* ScOH (space group Fddd): MACE-MPA-0 (machine-learned potential) conventional cell volume 536.0 Å³, number of formula units Z 16
* defect chalcopyrite zinc aluminum telluride: r2SCAN conventional cell volume (14 atoms) 434.8 Å³
* Cd4TeSe2S (space group I-42m): r²SCAN+rVV10 conventional cell volume 462.6 Å³, number of formula units Z 2
* F₃O₉TaW₃ (space group #155): r2SCAN conventional cell volume (hexagonal axes) 690.7 Å³, number of formula units Z 3
* Mg₁₁Ru₂Tb₃ (space group #123): r2SCAN conventional cell volume 347.4 Å³, number of atoms in the cell 16, volume per atom 21.71 Å³
* CoIrSi₂ (space group #4): PBE conventional cell volume (Z = 2) 98.55 Å³, volume per atom 12.32 Å³
* C₃Ge (space group #115): PBEsol+D3 conventional cell volume (4 atoms) 34.06 Å³
* α-cristobalite-like CO2 (space group P41212): PBEsol conventional cell volume 90.82 Å³, number of atoms in the cell 12
* LaPt₃Zn₂ (space group #65): PBEsol conventional cell volume (12 atoms) 212.7 Å³
* Al₂CoRu (space group #123): MACE-MPA-0 (machine-learned potential) conventional cell volume 50.65 Å³, number of atoms in the cell 4
* Ga₂Na₂Se₃Te (space group #5): PBEsol conventional cell volume (16 atoms) 441.9 Å³
* InLa₂Pd₄Pt₂ (space group #12): PET-OMat-S (machine-learned potential) conventional cell volume 367.4 Å³, number of formula units Z 2, volume per atom 20.41 Å³
* CdCsP (space group #187): PBEsol conventional cell volume (Z = 1) 94.65 Å³
* In₄N₃Sb (space group #25): LDA conventional cell volume (Z = 1) 149.5 Å³
* HfN₄Y₃ (space group #65): PBEsol conventional cell volume 214.3 Å³, number of formula units Z 2
* L10 IrTi: TPSS conventional cell volume 29.69 Å³, number of atoms in the cell 2